{"formula": "MgZnTe2", "sg": "P-4m2", "xc": "r2SCAN+rVV10", "unit cell volume [Å³]": 122.8, "number of formula units Z": 1}
{"formula": "K₃DyHo₂O₆", "sg": "C2/m", "xc": "r2SCAN", "unit-cell volume [Å³]": 380.2, "number of formula units Z": 2, "volume per atom [Å³]": 15.84}
{"formula": "Sr₃Ga₂P₄", "sg": "C2/c", "xc": "r2SCAN", "unit-cell volume (36 atoms) [Å³]": 898.2}
{"formula": "BaBePb3", "sg": "Pm-3m", "xc": "r2SCAN", "unit cell volume (Z = 1) [Å³]": 148.4}
{"formula": "BaCrMoTe₄", "sg": "P-1", "xc": "r2SCAN", "unit-cell volume (28 atoms) [Å³]": 890.1, "volume per atom [Å³]": 31.79}
{"formula": "BaFe₂(PO₄)₂", "sg": "P2₁/c", "xc": "r2SCAN+U", "cell volume V [Å³]": 689.0, "number of formula units Z": 4}
{"formula": "PdPt₃Ni₄Si₈", "sg": "Pm", "xc": "PET-OMat-S (machine-learned potential)", "cell volume (Z = 1) [Å³]": 220.2}
{"formula": "RbHg₄In₂Ga₃Se₆S₆", "sg": "P1", "xc": "r2SCAN", "cell volume V (Z = 1) [Å³]": 590.5, "volume per atom [Å³]": 26.84}
{"formula": "Al3GaAs4", "sg": "P-43m", "xc": "GFN1-xTB (tight binding)", "unit cell volume [Å³]": 177.8, "number of formula units Z": 1}
{"formula": "cubic ScN", "xc": "PBEsol", "cell volume V [Å³]": 89.47, "number of atoms in the cell": 8}
{"formula": "Hf₅S₉Se", "sg": "P3m1", "xc": "MACE-MPA-0+D3(BJ) (machine-learned potential)", "unit cell volume (15 atoms) [Å³]": 327.1}
{"formula": "Ta₂VFe", "sg": "P4/mmm", "xc": "r2SCAN", "volume of the unit cell (4 atoms) [Å³]": 59.92}
{"formula": "GaSbSSe₃", "sg": "P1", "xc": "r2SCAN", "volume of the unit cell [Å³]": 176.2, "number of atoms in the cell": 6, "volume per atom [Å³]": 29.37}
{"formula": "MgCdHg₂Te₄", "sg": "R3m", "xc": "HSE06", "unit-cell volume (hexagonal axes) [Å³]": 838.6, "number of formula units Z": 3}
{"formula": "In₄AlP₃SbAs", "sg": "Cm", "xc": "HSE06", "volume of the conventional unit cell [Å³]": 534.2, "number of formula units Z": 2}
{"formula": "Sr₂ZrNbO₆", "sg": "C2/m", "xc": "SevenNet-0 (machine-learned potential)", "unit cell volume (20 atoms) [Å³]": 279.3, "volume per atom [Å³]": 13.97}
{"formula": "AcRu₂As₂", "sg": "I4/mmm", "xc": "r2SCAN", "conventional cell volume (Z = 2) [Å³]": 202.0}
{"formula": "YSc₂In₂N₅", "sg": "R3m", "xc": "PET-OMAD-S (machine-learned potential)", "cell volume (hexagonal axes, 30 atoms) [Å³]": 369.6}
{"formula": "InPO₄", "sg": "C222₁", "xc": "PBEsol", "volume of the unit cell [Å³]": 372.7, "number of atoms in the cell": 24, "volume per atom [Å³]": 15.53}
{"formula": "Sc₂Al", "sg": "P6₃/mmc", "xc": "r2SCAN", "unit cell volume [Å³]": 127.8, "number of atoms in the cell": 6, "volume per atom [Å³]": 21.31}
{"formula": "Hf2RhZn", "sg": "P4/mmm", "xc": "PBEsol", "unit cell volume (4 atoms) [Å³]": 68.50}
{"formula": "Co₄Pd", "sg": "Immm", "xc": "PET-OMat-S (machine-learned potential)", "conventional cell volume [Å³]": 118.6, "number of formula units Z": 2}
{"formula": "TaMoN", "sg": "R3m", "xc": "r2SCAN", "volume of the unit cell (hexagonal axes, 9 atoms) [Å³]": 113.9, "volume per atom [Å³]": 12.65}
{"formula": "Ba₃Ho₂P₄S₁₆", "sg": "Pbcn", "xc": "SCAN", "unit cell volume (100 atoms) [Å³]": 2501}